Calculated properties

Within DFT (r2SCAN), Ru2 Ti3 Zn1 in #123 is found to have an ε″ (interband, 3 eV) of 27 and an ε″ (interband, 5 eV) of 12.

Within DFT (r2SCAN), MgAg2Au2Ga in Pmc21 is found to have an ε″ (interband, 3 eV) of 6.0 and an ε″ (interband, 5 eV) of 3.9.

Y4GaTe2S in P2/m was studied in r2SCAN+rVV10, where its ε″ (interband, 3 eV) equals 6.6 and its ε″ (interband, 5 eV) equals 8.4.

Ba2 In5 Mg5 in #47 was studied in DFT (r2SCAN), where its ε″ (interband, 0.5 eV) equals 83, its ε″ (interband, 0.75 eV) equals 48, its ε″ (interband, 1 eV) equals 34, its ε″ (interband, 1.25 eV) equals 31, its ε″ (interband, 1.5 eV) equals 29 and its ε″ (interband, 2 eV) equals 18.

La7 Rh5 in #12 was studied in DFT (r2SCAN), where its ε″ (interband, 3 eV) equals 15 and its ε″ (interband, 5 eV) equals 7.4.

Within DFT (r2SCAN), Co4 Ga2 Nb3 in #164 is found to have an ε″ (interband, 3 eV) of 28 and an ε″ (interband, 5 eV) of 11.

C26H22N6S8 in P-1 was studied in r2SCAN+rVV10, where its ε″ (interband, 0.5 eV) equals 0.42, its ε″ (interband, 0.75 eV) equals 0.33, its ε″ (interband, 1 eV) equals 0.00, its ε″ (interband, 1.25 eV) equals 0.30, its ε″ (interband, 1.5 eV) equals 5.9 and its ε″ (interband, 2 eV) equals 2.8.

Within DFT (r2SCAN), Ag1 Cu2 In3 La3 in #189 is found to have an ε″ (interband, 3 eV) of 11 and an ε″ (interband, 5 eV) of 6.3.

Lu2 Ru3 Si5 in #128 was studied in DFT (r2SCAN), where its ε″ (interband, 3 eV) equals 15 and its ε″ (interband, 5 eV) equals 11.

Within DFT (r2SCAN), Hf1 Pt2 Sc2 in #127 is found to have an ε″ (interband, 3 eV) of 10 and an ε″ (interband, 5 eV) of 8.3.

In3 S4 in #227 was studied in DFT (r2SCAN), where its ε″ (interband, 0.5 eV) equals 4.2, its ε″ (interband, 0.75 eV) equals 4.8, its ε″ (interband, 1 eV) equals 0.06, its ε″ (interband, 1.25 eV) equals 0.00, its ε″ (interband, 1.5 eV) equals 0.25 and its ε″ (interband, 2 eV) equals 0.04.

Ca1 Sn3 in #99 was studied in DFT (r2SCAN), where its ε″ (interband, 3 eV) equals 8.1 and its ε″ (interband, 5 eV) equals 6.0.

CoSi4 in I4/mmm was studied in DFT (r2SCAN), where its ε″ (interband, 3 eV) equals 19 and its ε″ (interband, 5 eV) equals 15.

Nb6CoAl in Pm-3 was studied in DFT (r2SCAN), where its ε″ (interband, 3 eV) equals 18 and its ε″ (interband, 5 eV) equals 11.

Ag4 Ba1 In6 in #187 was studied in DFT (r2SCAN), where its ε″ (interband, 0.5 eV) equals 135, its ε″ (interband, 0.75 eV) equals 92, its ε″ (interband, 1 eV) equals 63, its ε″ (interband, 1.25 eV) equals 43, its ε″ (interband, 1.5 eV) equals 32 and its ε″ (interband, 2 eV) equals 23.

Within DFT (r2SCAN), Ga6 Ir1 Y2 in #12 is found to have an ε″ (interband, 3 eV) of 18 and an ε″ (interband, 5 eV) of 10.